DFT results

DFT (r2SCAN) run on IrGa5 in I4/mcm, no. 140 finished: unscreened intraband plasma energy = 3.46 eV, lowest principal unscreened plasma frequency = 3.29 eV, lowest plasmon energy = 15.81 eV, αs (opaque sample) = 47 %, daylight transmission at 10 nm thickness = 17 %, width of the hyperbolic frequency range = 0.00 eV
DFT (r2SCAN) run on Au6GaSn2 in C2/m, no. 12 finished: unscreened intraband plasma energy = 5.70 eV, lowest principal unscreened plasma frequency = 4.93 eV, lowest plasmon energy = 11.21 eV, localised surface plasmon Q factor (−ε1/ε2) for 633 nm light = 0.70, αs (opaque sample) = 28 %, daylight transmission at 10 nm thickness = 21 %
DFT (r2SCAN) run on RhCu4Zn in C2/m, no. 12 finished: unscreened intraband plasma energy = 5.37 eV, lowest principal unscreened plasma frequency = 4.85 eV, localised surface plasmon Q factor (−ε1/ε2) for 633 nm light = 0.27, αs (opaque sample) = 36 %, daylight transmission at 10 nm thickness = 19 %, width of the hyperbolic frequency range = 0.00 eV
DFT (r2SCAN) run on Y2Ge2Bi in P4/mbm, no. 127 finished: unscreened intraband plasma energy = 3.79 eV, lowest principal unscreened plasma frequency = 3.41 eV, lowest plasmon energy = 15.42 eV, αs (opaque sample) = 41 %, daylight transmission at 10 nm thickness = 23 %, width of the hyperbolic frequency range = 0.00 eV
DFT (r2SCAN) run on BaIr2PdGa4 in R-3m, no. 166 finished: unscreened intraband plasma energy = 4.57 eV, lowest principal unscreened plasma frequency = 1.86 eV, lowest plasmon energy = 12.76 eV, localised surface plasmon Q factor (−ε1/ε2) for 633 nm light = 0.31, αs (opaque sample) = 41 %, daylight transmission at 10 nm thickness = 32 %
DFT (r2SCAN) run on Laves phase U2Fe3Ge finished: unscreened intraband plasma energy = 2.41 eV, lowest principal unscreened plasma frequency = 2.16 eV, lowest plasmon energy = 16.50 eV, localised surface plasmon Q factor (−ε1/ε2) for 633 nm light = 0.10, αs (opaque sample) = 39 %, daylight transmission at 10 nm thickness = 17 %
DFT (r2SCAN) run on Ti2Ni9Si in P4/mmm, no. 123 finished: unscreened intraband plasma energy = 1.93 eV, lowest principal unscreened plasma frequency = 1.37 eV, lowest plasmon energy = 14.19 eV, localised surface plasmon Q factor (−ε1/ε2) for 633 nm light = 0.18, αs (opaque sample) = 36 %, daylight transmission at 10 nm thickness = 13 %
r2SCAN+rVV10 run on Sn4SbAsSe2 in P2/m, no. 10 finished: unscreened intraband plasma energy = 5.83 eV, lowest principal unscreened plasma frequency = 5.63 eV, lowest plasmon energy = 15.48 eV, localised surface plasmon Q factor (−ε1/ε2) for 633 nm light = 0.45, αs (opaque sample) = 33 %, daylight transmission at 10 nm thickness = 13 %